Simulation summary

Calculations on Mg3Nb6O11 [P-3m1] with r²SCAN+rVV10 yield a largest acousto-optic figure of merit for longitudinal sound of 5.70 10⁻¹⁵ s³/kg, a largest Brillouin figure n⁷p²/ρv of 121 10⁻⁹ m² s/kg, a change of the mean refractive index with pressure of 2.27 10⁻³ per GPa and a largest stress-optic coefficient of 8.07 per TPa.
With r²SCAN+rVV10, we obtain for MoSi2(001) [I4/mmm]/MoS2(0001) [R3m] a shortest distance across of 2.62 Å and an interface dipole of -0.333 eV.
With r²SCAN+U, with HSE06's ε∞, we obtain for Na2CuTiO4 [C2/m, #12] a highest vibration at Γ, with the longitudinal shift of 688 cm⁻¹.
With r²SCAN shifted to the HSE06 gap, we obtain for CaCu3O4 [Cmmm] an onset of direct absorption at 1 per μm of 3.41 eV, a calculated onset above band gap of 0.52 eV, an onset of direct absorption at 10 per μm of 3.44 eV, a direct absorption at 589 nm of 0.00 per μm and an efficiency of an ideal solar cell 0.5 μm thick by direct absorption of 1.4 %.
With TASK, we obtain for AlB4N5 [I-4m2, #119] ((100) biaxial strain, ε_∥ = -1.5%, ε_⊥ = 0) an electron effective mass of 0.47 m_e.
With DFT-r2SCAN, we obtain for W6PbGe2P3 [Cmm2] a density of 13.55 g/cm³, a mean distance to the nearest neighbour of 2.534 Å, a lattice constant a of 4.535 Å, a lattice constant b of 13.61 Å, a lattice constant c of 6.149 Å and a mean distance from Ge to its 14 nearest neighbours of 2.985 Å.
With DFT-r2SCAN, we obtain for Y2Mg3Cu9 [C222, #21] a width of hyperbolic range of 0.00 eV and a mean interband ε2 from 800 to 2500 nm of 44.
Calculations on a neutral missing oxygen atom in ytterbium oxychloride (YbOCl) [R-3m, #166] (O-rich regime) with r²SCAN+rVV10 yield a formation energy of 2.88 eV.
Calculations on La2MoO6 [C2/c, #15] with DFT-r2SCAN yield an elastic constant (C44) of 47.3 GPa, an elastic constant (C55) of 55.0 GPa, an elastic constant (C66) of 37.4 GPa, an elastic constant (C15) of 8.1 GPa, an elastic constant (C25) of 6.9 GPa and an elastic constant (C35) of 11.4 GPa.
With DFT-HSE06, we obtain for TeSeO4 [Cc, #9] a calculated least direct gap of 4.31 eV, a calculated band gap with spin-orbit coupling of 4.04 eV and a calculated least direct gap with spin-orbit coupling of 4.18 eV.
Calculations on AgIrCl6 [C2, #5] with r²SCAN+rVV10 yield an energy above hull of 0.0 meV/atom, a cohesive energy of 2.98 eV/atom, a density of 4.52 g/cm³ and a formation energy with spin-orbit coupling of -0.658 eV/atom.
Calculations on C10Br8N2 [P2_1/c, #14] with SevenNet-0+D3(BJ) (machine-learned potential) yield a bulk modulus of 13 GPa.
Calculations on BiMgO3 [Pnma, #62] with DFT-HSE06 yield a calculated band gap with spin-orbit coupling of 0.00 eV.
With r²SCAN+U, we obtain for Tl2PuO2F4 [C2/m] a mean Bader charge (Tl) of 0.90 e, a mean Bader charge (Pu) of 2.85 e, a mean Bader charge (O) of -0.82 e and a mean Bader charge (F) of -0.75 e.
With DFT-PBEsol, we obtain for Ba5Sr3Ca2Zn2 [I4mm, #107] (I4mm configuration, 53% heteroatomic pairs) a volume of 44.3 Å³/atom.
With PET-MAD-S 1.6 (machine-learned potential), we obtain for W2MoPd [P4/mmm] a lowest optical phonon at the zone centre (negative if imaginary) of 121.2 cm⁻¹.
With DFT-r2SCAN, we obtain for FeAgZn [P4/nmm, #129] a log moment slope with log volume of 0.54 and a hydrostatic bulk modulus of 116 GPa.
Calculations on CsPdH3 [P63/mmc] with DFT-r2SCAN yield a mean Bader charge (Cs) of 0.78 e, a mean Bader charge (Pd) of 0.04 e and a mean Bader charge (H) of -0.28 e.
Calculations on barium aluminum niobate (Ba2AlNbO6) [R-3m, #166] with DFT-r2SCAN yield a field gradient Vzz (Nb) of 0.04 ×10²¹ V/m², a field gradient's asymmetry (Nb) of 0.00, a quadrupole coupling size (Nb) of 0.309 MHz and a highest NQR line (Nb) of 0.052 MHz.
With DFT-r2SCAN, we obtain for a neutral missing barium atom in BaCrS2 [P4/nmm, #129] (Ba-rich regime) a unrelaxed formation energy of 4.86 eV and a change of net moment of 0.4 μB.
With r²SCAN shifted to the HSE06 gap, we obtain for Na5InO4 [Pmmn] a refractive index at long wavelengths of 1.68, an electronic permittivity of 2.82, a refractive index at 589 nm of 1.74, a birefringence at long wavelengths of 0.033, a birefringence at 589 nm of 0.035 and a Abbe number of 14.
Calculations on MnNb2Ge [Ama2, #40] with DFT (LDA) yield a volume of 14.7 Å³/atom.
Calculations on Sr3VO6 [Cmc21] with DFT-r2SCAN yield an electron effective mass of 7.10 m_e.
Calculations on CsSrNbO4 [P2_1/m, #11] with DFT-r2SCAN yield an electron mass (along b) of 0.53 m_e, an electron mass (at 8° from the normal to the bc plane) of 0.54 m_e and an electron mass (at 8° from c) of 0.77 m_e.